Computed values

| formula | symmetry | theory | result |
|---|---|---|---|
| lithium chromium nitride Li3CrN2 | Ibam, No. 72 | r2SCAN | total spin moment per formula unit 0.00 μB |
| La2P4O13 (lanthanum tetraphosphate) | C2221, No. 20 | r2SCAN | total magnetic moment 0.00 μB/formula unit |
| US4Cl | P-1, No. 2 | r2SCAN+rVV10 | total magnetic moment 0.00 μB/formula unit |
| Ba2ZnPN | P21/m | r2SCAN | magnetic moment 0.00 μB per formula unit |